Calculated properties

## Ca2Pd3Zn [R-3m]
r2SCAN+SOC results
volume of the unit cell (hexagonal axes, 18 atoms): 335.5 Å³

## calcite-type TiBO3
r²SCAN results
unit cell volume (hexagonal axes): 281.4 Å³
number of formula units Z: 6

## In2GaTe4 [P3m1]
DFT-LDA results
unit cell volume (7 atoms): 227.3 Å³

## MgCd16Be7O24 [Pm]
r2SCANh results
cell volume: 588.5 Å³
number of formula units Z: 1
volume per atom: 12.26 Å³

## Ni3Te4 [C2/m]
GGA-PBEsol results
unit-cell volume (Z = 2): 274.3 Å³

## AuS [P21/c]
r²SCAN results
unit-cell volume (Z = 4): 166.6 Å³

## Zn5S3Se2 [Cm]
BLYP results
volume of the conventional unit cell: 463.3 Å³
number of formula units Z: 2

## InGa5Se5S [Cm]
r2SCAN+D3(BJ) results
volume of the unit cell (24 atoms): 594.3 Å³
volume per atom: 24.76 Å³